First-principles data

DFT-r2SCAN gives orthorhombic Ag2GeSeTe2 (Cmc21) a unit cell volume of 705.6 Å³ and a number of formula units Z of 4.
DFT-PBE predicts that tetragonal Na5FBr4 (I4/mmm) has a volume of the conventional unit cell (Z = 2) of 539.2 Å³.